Calculated properties

Crystal	Symmetry	Functional	Remark	Result
CoPTe	Pca2₁, orthorhombic	SevenNet-0 (machine-learned potential)	-	unit cell volume 197.5 Å³; number of formula units Z 4; volume per atom 16.46 Å³
CsKSnF₆	P312, trigonal	PBEsol+D3(BJ)	doubtful: it relaxed to a cell whose proportions differ from the given one's by over 8%	unit cell volume 178.9 Å³; number of formula units Z 1
Nb₈C₂N	C2/m, monoclinic	r2SCAN	-	unit cell volume (22 atoms) 328.7 Å³; volume per atom 14.94 Å³
Sc₂ZnGa₈	P4/mmm, tetragonal	r2SCAN	-	unit cell volume 190.6 Å³; number of atoms in the cell 11
MgHg₂ZnSe₄	P-42m, tetragonal	r2SCAN	-	unit cell volume 214.9 Å³; number of formula units Z 1
CaCd2ZnTe4	I-4	PBEsol	-	unit cell volume (Z = 2) 552.7 Å³; volume per atom 34.54 Å³
Mg₄IrAu₃	P4/mmm, tetragonal	r2SCAN	-	unit cell volume (8 atoms) 133.8 Å³
ordered Zr₀.₅Ti₀.₅O₂	P-3m1, trigonal	SevenNet-0 (machine-learned potential)	-	unit cell volume 674.3 Å³; number of atoms in the cell 24; volume per atom 28.10 Å³
HgZnP	F-43m, cubic	r2SCAN	-	unit cell volume (Z = 4) 247.7 Å³
VNb₂TaO₈	Pm, monoclinic	MACE-MPA-0 (machine-learned potential)	-	unit cell volume 145.5 Å³; number of atoms in the cell 12; volume per atom 12.12 Å³
Ba6MgIn2	C2/m	r2SCAN	-	unit cell volume 870.8 Å³; number of formula units Z 2; volume per atom 48.38 Å³
Sc2GaN3	I4/mmm	LDA	-	unit cell volume (Z = 2) 124.6 Å³
CsCu₂VSe₄	Pma2, orthorhombic	r2SCAN	-	unit cell volume 482.2 Å³; number of formula units Z 2
rock-salt ScAs	Fm-3m	r2SCAN	-	unit cell volume 164.7 Å³; number of formula units Z 4
ScNi₂P₂	P-3m1, trigonal	r2SCAN	-	unit cell volume (5 atoms) 71.60 Å³
NbTi3O8	Immm	PBEsol	-	unit cell volume 256.9 Å³; number of formula units Z 2; volume per atom 10.70 Å³
MgHg₃O₄	P-43m, cubic	r2SCAN	-	unit cell volume 128.3 Å³; number of formula units Z 1
LiCdAs	P63mc	PBEsol	-	unit cell volume (Z = 2) 119.1 Å³; volume per atom 19.85 Å³
WTaMoRu₅	Cm, monoclinic	PET-OMat-S (machine-learned potential)	-	unit cell volume (Z = 2) 238.4 Å³
WTeCrMoO₁₂	P4, tetragonal	PET-MAD-S 1.6 (machine-learned potential)	-	unit cell volume (Z = 1) 201.9 Å³
Nb₂CSn MAX phase	-	SCAN	-	unit cell volume (8 atoms) 125.8 Å³
β-Zn₂P₂O₇	C2/m, monoclinic	HISS	-	unit cell volume 235.1 Å³; number of atoms in the cell 22
Ti₅Ge	P-62m, hexagonal	r2SCAN	-	unit cell volume 99.18 Å³; number of atoms in the cell 6; volume per atom 16.53 Å³
ordered PbZr₀.₅Hf₀.₅O₃	P4mm, tetragonal	rVV10	-	unit cell volume (10 atoms) 148.0 Å³